Computed values

SnBiLaO6 (P-31c) / r2SCAN meta-GGA / electron Fröhlich parameter αe 2.25 / binding energy of the electron polaron 126 meV / electron effective mass including polaronic renormalisation 0.93 m_e / average LO phonon energy 54 meV
SmTlS2 (R-3m) / r2SCAN+rVV10 and r2SCAN / electron Fröhlich parameter αe 2.50 / binding energy of the electron polaron 73 meV / electron effective mass including polaronic renormalisation 1.8 m_e / dimensionless Fröhlich hole–phonon coupling constant 1.37 / binding energy of the hole polaron 40 meV / polaronic hole mass 0.44 m_e